DFT results

monoclinic manganese chromium oxide (Mn3Cr3O8) (C2/m, #12) was studied in r²SCAN+U, where its formation energy from the elements equals -2.26 eV atom⁻¹.
monoclinic BaTa2Se5S (Cm, #8) was studied in r²SCAN (remark: doubtful), where its electron band mass equals 0.99 m0.
Within r²SCAN+rVV10, monoclinic C7H6N2S (P21/m, #11) is found to have an occupation n_3p per S atom of 4.4 and a mean energy of the filled sulfur 3p states measured from the valence band edge of -1.70 eV.
hexagonal barium iridium germanide (BaIr3Ge2) (P6/mmm, #191) was studied in r²SCAN, where its perceptual lightness L* equals 83, its CIELAB a* equals -5, its CIE b* equals 12 and its CIELAB chroma C* equals 13.